Formula & Space group & Method & Remark & Result \\
\hline
La$_3$Rh$_3$CdPb$_2$ intermetallic & Amm2 & r²SCAN & - & M$_{tot}$ 0.00 μB per formula unit \\
Cd$_5$(SH)$_2$S$_3$BrCl & Cm & HSE06+D3 & - & net moment 0.00 μB/formula unit \\
YScZr$_4$V$_6$N$_6$ & Pmm2 & r²SCAN & - & total magnetic moment per formula unit 0.00 Bohr magnetons \\
Rb$_2$MoOCl$_5$ & I4mm & r2SCAN+U+rVV10 & - & total spin moment per formula unit 0.00 μB \\
VFeCoAl intermetallic & F$\bar{4}$3m & PBE & other calculations of this phase find no net moment & magnetic moment 0.93 μB per formula unit \\
NaSc2I6 & P3 & r2SCAN+rVV10 & - & magnetic moment 0.00 μB/formula unit \\
Hf3Fe3Pb2Ge & P-6 & PBE & another spin order may be lower & total magnetic moment per formula unit 4.49 Bohr magnetons \\
NiFe intermetallic & Pm$\bar{3}$m & WC & - & net magnetic moment 3.46 μB per formula unit \\
Heusler UNi$_2$Sn & - & r²SCAN & - & magnetic moment 0.00 μB per formula unit \\
BaCaPb intermetallic & Pnma & r2SCAN+rVV10 & - & net moment 0.00 μB/formula unit \\
rubidium silver tantalum sulfide (Rb$_2$AgTaS$_4$) & Fddd & r2SCAN+rVV10 & - & total magnetic moment 0.00 μB/formula unit \\
barium strontium gold silicide (BaSrAu$_2$Si$_2$) & P$\bar{6}$m2 & r²SCAN & - & magnetic moment 0.00 μB/formula unit \\
V$_2$NiPt$_3$ intermetallic & Cmmm & r²SCAN & - & magnetic moment per formula unit 0.00 μB \\
normal spinel Mg2SnO4 & Fd-3m & r²SCAN & - & magnetic moment per formula unit 0.00 μB \\
lithium yttrium scandium oxide (Li$_2$YScO$_4$) & I$\bar{4}$m2 & r²SCAN & - & net magnetic moment 0.00 μB per formula unit \\
TaRu & P4/mmm & r²SCAN & - & net magnetic moment 0.00 μB/formula unit \\